* cubic Hf3Al2N [P4132]: r2SCAN meta-GGA (remark: metallic, and in good metals electrons carry most of the heat) B/G 1.62, compressional wave velocity 5.29 km/s, transverse elastic wave velocity v_t 3.08 km/s, mean sound speed 3.42 km/s, T_D 403 K, glass limit of κ_lat 1.0 W/(m K)
* triclinic C16H11NO2 [P-1]: r²SCAN+rVV10 B/G 2.39, compressional wave velocity 4.41 km/s, transverse elastic wave velocity v_t 2.28 km/s, mean sound speed 2.56 km/s, T_D 362 K, glass limit of κ_lat 1.1 W/(m K)
* orthorhombic La5As4Se [Immm]: r²SCAN+rVV10 (remark: metallic, and in good metals electrons carry most of the heat) B/G 1.66, compressional wave velocity 4.64 km/s, transverse elastic wave velocity v_t 2.68 km/s, mean sound speed 2.98 km/s, T_D 288 K, glass limit of κ_lat 0.59 W/(m K)
* orthorhombic La3SiO2N3 [Fmm2]: r2SCAN meta-GGA B/G 1.94, compressional wave velocity 6.01 km/s, transverse elastic wave velocity v_t 3.32 km/s, mean sound speed 3.70 km/s, T_D 453 K, glass limit of κ_lat 1.2 W/(m K)